triclinic Ag1 Br8 Li2 Pu1 (P-1, No. 2) by r2SCAN+rVV10 => unit cell volume 343.0 Å³, number of formula units Z 1
monoclinic Ge2 S4 Sb1 Sc1 Se1 (Cm, No. 8) by PET-OMat-S (machine-learned potential) => unit cell volume (18 atoms) 432.1 Å³
RuAl7 (P2/m) by MACE-MPA-0 (machine-learned potential) => unit cell volume 123.1 Å³, number of atoms in the cell 8
tetragonal Mo1 Nb3 Ta4 (P4/mmm, No. 123) by PET-OMat-S (machine-learned potential) => unit cell volume (8 atoms) 143.1 Å³
CdZnTe2 (P-4m2) by PBE => unit cell volume 131.3 Å³, number of formula units Z 1
orthorhombic Co3 Ru1 Y3 (Cmcm, No. 63) by r²SCAN => unit cell volume (28 atoms) 533.4 Å³
orthorhombic Al1 F7 Fe1 K2 (Imma, No. 74) by PBE+U => unit cell volume 638.4 Å³, number of formula units Z 4
monoclinic Ba1 Cu1 Te3 Y1 (P21/m, No. 11) by r2SCAN+rVV10 => unit cell volume (Z = 2) 387.7 Å³, volume per atom 32.31 Å³
tetragonal S2 Sr1 (I4/mcm, No. 140) by PET-OMat-S (machine-learned potential) => unit cell volume (Z = 4) 292.1 Å³
tetragonal Au4 Ca1 Cd2 (I4/mmm, No. 139) by r²SCAN => unit cell volume (Z = 2) 284.2 Å³, volume per atom 20.30 Å³
rhombohedral Mg2 O5 Sn3 (R3m, No. 160) by SevenNet-0+D3(BJ) (machine-learned potential) => unit cell volume (hexagonal axes, Z = 3) 462.9 Å³, volume per atom 15.43 Å³
tetragonal Ir1 Si2 Y2 (P4/mbm, No. 127) by r2SCAN+rVV10 => unit cell volume (Z = 2) 187.9 Å³
tetragonal Fe5 Ga1 Pb2 (I4/mmm, No. 139) by PBEsol => unit cell volume 234.1 Å³, number of formula units Z 2, volume per atom 14.63 Å³
Nb4AlC3 (P63/mmc) by r2SCAN+rVV10 => unit cell volume 206.6 Å³, number of atoms in the cell 16
RbIF (I4/mmm) by PET-MAD-S 1.6 (machine-learned potential) => unit cell volume 363.2 Å³, number of atoms in the cell 12
hexagonal Cs3 H1 Si5 (P63/mmc, No. 194) by r2SCAN+rVV10 => unit cell volume 647.5 Å³, number of atoms in the cell 18, volume per atom 35.97 Å³
KAuTe (P63/mmc) by r²SCAN => unit cell volume 188.2 Å³, number of formula units Z 2
Nb3VC2N2 (P3m1) by PBEsol => unit cell volume (8 atoms) 83.25 Å³
orthorhombic Cl6 Mg1 Mn2 (Pnnm, No. 58) by r2SCAN+U+rVV10 => unit cell volume (Z = 2) 394.0 Å³
monoclinic Cu2 La1 S4 Sb1 (P21, No. 4) by PBE => unit cell volume 358.6 Å³, number of atoms in the cell 16, volume per atom 22.41 Å³
orthorhombic Nb1 Rh5 Ti6 (Immm, No. 71) by r²SCAN => unit cell volume 359.5 Å³, number of atoms in the cell 24
trigonal Al1 In1 Se6 W1 (P-31c, No. 163) by PET-MAD-S 1.6 (machine-learned potential) => unit cell volume (18 atoms) 419.1 Å³
tetragonal Ag2 Al1 Au1 (P4/mmm, No. 123) by LDA => unit cell volume (4 atoms) 62.98 Å³, volume per atom 15.75 Å³
zircon-type LuPO4 (I41/amd, No. 141) by PBEsol => unit cell volume 274.8 Å³, number of formula units Z 4